Simulation summary

Q: What does DFT (PBEsol) give for RuAl2 (Fddd) (+1% biaxial strain in the (100) plane)?
A: The energy relative to the unstrained structure is 3.347 meV per atom and the direction-averaged in-plane stress σ_ip (positive for tension) is 3.823 GPa.

Q: What does DFT (r2SCAN) give for Ir2RhCo (No. 8)?
A: The mean Bader basin volume V_Bader of Co is 9.9 Å³, the mean Bader basin volume V_Bader of Rh is 13.4 Å³ and the mean Bader basin volume V_Bader of Ir is 15.1 Å³.

Q: What does r2SCAN+rVV10 with HSE06 band edges give for R-3m PdCoO2(01-15) on Ia-3 In2O3(100) (remark: this method failed a lab check: a barrier's change between two metals on one substrate)?
A: The n-type barrier height is -0.150 eV and the p-type barrier height is 2.75 eV.

Task: estimate the r2SCAN+rVV10 result for Pnma Ni2Si(001) on C2/c Cu6Sn5(100).
Answer: ideal work of separation 2.68 J m-2, minimum distance across the interface d_min 2.36 angstrom and contact potential difference 0.15 eV

Q: What does r2SCAN with HSE06 band edges give for Cl on S's site in RbPt2S3 (R-3m) (in the growth that favours it most)?
A: The formation energy E_f of the defect with charge +1 for a Fermi level at the top of the valence band is 1.10 eV, the formation energy E_f of the defect with charge 0 for a Fermi level at the top of the valence band is 2.29 eV and the formation energy E_f of the defect with charge -1 for a Fermi level at the top of the valence band is 4.13 eV.

Q: What does DFT (r2SCAN) give for FeMnTaGe (No. 216)?
A: The elastic stiffness C11 is 437 GPa, the elastic stiffness C12 is 160 GPa and the elastic stiffness C44 is 137 GPa.

Q: What does r2SCAN+U give for PuNa2RbF6 (No. 146)?
A: The EFG V_zz (Rb) is 4.20 ×10²¹ V/m², the quadrupole asymmetry parameter for rubidium is 0.10, the Rb quadrupolar coupling constant C_Q (absolute value) is 13.6 MHz and the highest zero-field quadrupole resonance frequency of the Rb nuclei is 6.79 MHz.

Q: What does v2-sregTM give for a NiCoAs(010) slab (No. 62) (5.2 Å slab)?
A: The work function Φ is 4.71 eV.

Task: estimate the HSE06+SOC result for In0.625Al0.375P/ZnSe0.25Te0.75 on In0.4375Ga0.5625As(110).
Answer: valence-band edge of the first layer above that of the second layer -0.468 eV, theoretical band gap of the first layer 1.92 eV and theoretical band gap of the second layer 1.89 eV

Q: What does hybrid DFT (HSE06) give for Cu2ZnSnSeTe3 (Cm) (remark: doubtful)?
A: The theoretical E_gap is 0.57 eV.

Q: What does DFT (r2SCAN) give for FeTiAs2 (No. 164)?
A: The D_calc is 5.62 g/cc, the formation energy with respect to competing phases is 226 meV per atom, the crystal binding energy relative to isolated atoms is 4.13 eV/atom and the electronic DOS g(E_F) is 0.49 per eV per atom.

Task: estimate the DFT (r2SCAN) result for Ti11Ni4Zn9 (Cmmm).
Answer: average Bader charge of Ti 1.18 e, average Bader charge of Ni -1.36 e and average Bader charge of Zn -0.84 e